Computed values

Calculations on TiV₂SiC₄ (space group P3m1, trigonal) (+0.75% [0001] uniaxial strain) with HSE06 yield a V/N of 11 Å³ per atom.